Simulation summary

r2SCAN+SOC predicts that holes in tetragonal AuCsI₃ perovskite (remark: The undoped crystal's own electrons and holes change the coefficient by 10 μV/K or more up to 10¹⁹ per cm³ at 600 K and up to 10¹⁹ at 900 K, and the second set's often at heavier doping and lower temperature too. Those values, of which some even have their sign reversed, hang on the gap, and on giving electrons and holes the same relaxation time. r2SCAN usually makes a gap too narrow. HSE06 gives these bands a gap of 0.73 eV) has a highest power factor over relaxation time (300 K) of 18 ×10¹⁰ W/(m K² s), a highest power factor over relaxation time (600 K) of 33 ×10¹⁰ W/(m K² s) and a highest power factor over relaxation time (900 K) of 42 ×10¹⁰ W/(m K² s).

r2SCAN with HSE06 band edges predicts that Ag_{Cu} in keutschite (AgAsCu₂S₄) (growth conditions most conducive to defect formation) has a formation energy with Fermi level at valence band top (charge 0) of 0.04 eV.

r2SCAN predicts that the (001) surface of Sr10Al4Si6O (space group Immm) (ending in 2 Sr over Sr) has a work function of 2.41 eV.

r2SCAN+rVV10 gives K₂S₂SeTi (space group Cmcm) a mean Bader basin volume (K) of 21.7 Å³, a mean Bader basin volume (Ti) of 9.8 Å³, a mean Bader basin volume (Se) of 44.5 Å³ and a mean Bader basin volume (S) of 31.2 Å³.

r2SCAN+U predicts that EuThV2O8 (space group I-4m2) has a mean spins with what they induce (Eu) of 6.99 μB.

r2SCAN+U predicts that SrMnP2O7 (space group P21/c) has an energy above hull of 0.0 meV/atom and a density of 3.62 g/cm³.

HSE06 gives Ba₂IrO₆Ta (space group Fm3̄m) a calculated band gap of 3.26 eV.

r2SCAN+rVV10 predicts that Fm-3m MgSe(100) on I41/a BaWO4(112), fit 2 has a work of separation of 0.772 J/m², a shortest distance across of 1.94 Å and an interface dipole of 0.688 eV.

HSE06 predicts that a N_{O}-Vac_{O} pair in rutile GeO₂ (space group P4₂/mnm) (remark: N_O–v_O(+4) may not be converged) has a net spin moment (charge +4) of 1 μB.

HSE06 gives Nb₃Se₆V (space group P6₃22) a calculated band gap of 0.00 eV.

r2SCAN+U predicts that AuFeO₃ (space group Pnma) has a density of 8.58 g/cm³ and an energy above competing phases of 96 meV/atom.

HSE06 with spin-orbit coupling predicts that SSb (space group C2/m) has a band gap by HSE06 with spin-orbit coupling of 0.00 eV, an inversion energy by HSE06 (negative if inverted) of -0.83 eV and a topological band gap by HSE06 of 0.00 eV.